Calculated properties

Q: What does DFT-PBEsol give for bcc Ra?
A: The volume of the unit cell is 129.8 Å³ and the number of atoms in the cell is 2.

Task: estimate the r²SCAN+rVV10 result for ordered MoS0.5Te1.5 (P-3m1).
Answer: unit cell volume (12 atoms) 283.4 Å³

Q: What does DFT-PBEsol give for Zr2ZnAl (P4/mmm)?
A: The cell volume (4 atoms) is 73.07 Å³.

Q: What does DFT (r2SCAN) give for Ni2CdIn8 (Cmmm)?
A: The volume of the unit cell is 549.3 Å³ and the number of atoms in the cell is 22.

Task: estimate the DFT (LDA) result for Zn4SSeTe2 (Amm2).
Answer: unit cell volume 375.7 Å³ and number of atoms in the cell 16

Task: estimate the r²SCAN+rVV10 result for Li2InGa2Ge2As (P3m1).
Answer: unit-cell volume 160.1 Å³ and number of atoms in the cell 8

Task: estimate the DFT-PBE result for Li2PtGa (F-43m).
Answer: volume of the unit cell (16 atoms) 225.8 Å³

Q: What does DFT (r2SCAN) give for Cu4Ga2N (I41/amd)?
A: The unit cell volume (Z = 4) is 357.0 Å³ and the volume per atom is 12.75 Å³.

Task: estimate the DFT (LDA) result for Si2Ge3 (Imma).
Answer: unit cell volume 416.6 Å³, number of formula units Z 4 and volume per atom 20.83 Å³

Task: estimate the DFT-PBEsol result for TaMoN2 (P-3m1).
Answer: unit-cell volume (Z = 1) 40.85 Å³

Q: What does r²SCAN+rVV10 give for SiSe2 (I-42d)?
A: The unit-cell volume is 306.7 Å³, the number of formula units Z is 4 and the volume per atom is 25.56 Å³.

Q: What does DFT-PBE give for CsCl-type ScAg?
A: The unit-cell volume (2 atoms) is 40.58 Å³.

Q: What does DFT-PBEsol give for Zr12ScAl5N6 (P-62m)?
A: The cell volume V is 392.2 Å³, the number of formula units Z is 1 and the volume per atom is 16.34 Å³.

Q: What does PBEsol+D3(BJ) give for wurtzite AlSb?
A: The cell volume (Z = 2) is 112.8 Å³.

Q: What does MEAM (force field) give for Co3Pd (Imm2)?
A: The conventional cell volume (8 atoms) is 99.07 Å³ and the volume per atom is 12.38 Å³.

Q: What does DFT (r2SCAN) give for SrCaZr2O6 (Pmn21)?
A: The cell volume (20 atoms) is 268.0 Å³.

Q: What does DFT (r2SCAN) give for ZnS (P42/mnm)?
A: The unit cell volume is 164.5 Å³ and the number of atoms in the cell is 8.

Task: estimate the DFT-PBE result for MnPtSb (F-43m).
Answer: unit cell volume (12 atoms) 242.0 Å³

Task: estimate the DFT (r2SCAN) result for NiIrGe2 (P21/m).
Answer: volume of the conventional unit cell 117.2 Å³ and number of atoms in the cell 8

Q: What does PET-OMat-S (machine-learned potential) give for AlBP2 (P-4m2)?
A: The unit cell volume (Z = 1) is 64.18 Å³.

Q: What does DFT (r2SCAN) give for Ca3S2Te (P-3m1)?
A: The volume of the conventional unit cell (6 atoms) is 156.6 Å³ and the volume per atom is 26.09 Å³.

Q: What does PET-OMAD-S (machine-learned potential) give for Sr2MgCu (P4mm)?
A: The unit cell volume (4 atoms) is 121.5 Å³.

Task: estimate the HSE06+D3(BJ) result for VWS3Se (P3m1).
Answer: unit cell volume (Z = 2) 204.7 Å³ and volume per atom 17.06 Å³

Task: estimate the hybrid DFT (HSE06) result for Ba6Sr3CaGe4N12 (P1).
Answer: unit cell volume 488.3 Å³, number of formula units Z 1 and volume per atom 18.78 Å³